Calculated properties

monoclinic Y6AuTe3Se2 (C2/m) by r2SCAN+rVV10 => convex hull distance ΔE<sub>hull</sub> 0.0 meV/atom, atomisation energy per atom 5.23 eV atom⁻¹, electronic density of states at the Fermi level N(E<sub>F</sub>) 0.30 per eV per atom, γ<sub>bare</sub> 8.6 mJ/(mol K²), density 6.53 g/cm^3, formation energy with SOC -1.667 eV atom⁻¹
Ba2RuH6 (Fm-3m) by PBEsol => min. optical phonon freq. at Γ (imag. as negative) 98.72 cm-1, linear CTE α<sub>avg</sub> (300 K) 15.13 ×10⁻⁶ K⁻¹, average Grüneisen parameter at 300 K 1.328, constant-pressure heat capacity (Cp) at 300 K 118.26 J/(mol K), entropy S at T = 298.15 K 149.40 J/(mol K)
Na<sub>4</sub>Sc<sub>3</sub>PaTe<sub>8</sub> (sodium scandium protactinium telluride) (No. 166) by r2SCAN+rVV10 => convex hull distance ΔE<sub>hull</sub> 20 meV/atom, atomisation energy per atom 4.06 eV atom⁻¹, electronic density of states at the Fermi level N(E<sub>F</sub>) 0.36 per eV per atom, γ<sub>bare</sub> 13.8 mJ/(mol K²), density 5.23 g/cm^3, formation energy with SOC -1.301 eV atom⁻¹
TiFeCo2Ir2Al2 (P-4m2) by r2SCAN => convex hull distance ΔE<sub>hull</sub> 38 meV/atom, atomisation energy per atom 5.76 eV atom⁻¹, electronic density of states at the Fermi level N(E<sub>F</sub>) 0.19 per eV per atom, γ<sub>bare</sub> 3.60 mJ/(mol K²), density 10.48 g/cm^3, formation energy with SOC -0.717 eV atom⁻¹